Computed values

With r2SCAN meta-GGA, we obtain for rhombohedral Co₄Nb₅Ge (R3m, no. 160) a magnetic moment per formula unit of 5.02 μB.

Calculations on tetragonal InAgGeSe₄ (I4̄, no. 82) with r2SCAN meta-GGA yield a magnetic moment per formula unit of 0.00 μB.

With r2SCAN meta-GGA, we obtain for cubic Zn₃Ni₁₃ (Im3̄m, no. 229) a magnetic moment per formula unit of 7.33 μB.

With HISS, we obtain for tetragonal CuAg₂Nb (P4/mmm, no. 123) (remark: another spin order may be lower) a magnetic moment per formula unit of 3.61 μB.

With DFT (PBEsol), we obtain for CaPd2Ag (I4/mmm) a magnetic moment per formula unit of 0.00 μB.

Calculations on monoclinic UCu₂Tl₂Te₄ (C2/m, no. 12) with r²SCAN+rVV10 yield a magnetic moment per formula unit of 0.00 μB.

Calculations on rhombohedral Hg₃(BO₃)₂ (mercury(II) orthoborate) (R3̄c, no. 167) with r2SCAN meta-GGA yield a magnetic moment per formula unit of 0.00 μB.

Calculations on tetragonal MoYGe (P4/nmm, no. 129) with HISS yield a magnetic moment per formula unit of 0.50 μB.

Calculations on rhombohedral PdErO₂ (R3̄m, no. 166) with mBEEF (remark: another spin order may be lower) yield a magnetic moment per formula unit of 3.10 μB.

With r2SCAN meta-GGA, we obtain for monoclinic Ga₂ZnP₄ (P2₁/c, no. 14) a magnetic moment per formula unit of 0.00 μB.

Calculations on orthorhombic Pb₂FeTaO₆ (lead iron tantalate) (Pmm2, no. 25) with DFT (PBEsol) (remark: not the ground state) yield a magnetic moment per formula unit of 3.84 μB.

With r2SCAN meta-GGA, we obtain for cubic BiTa₇ (Pm3̄, no. 200) a magnetic moment per formula unit of 0.00 μB.